First-principles data

YIrGa3 [Pm-3m] was studied in DFT-r2SCAN, where its λ at the reflectance dip equals 400 nm and its reflectance at the dip minimum equals 46 %.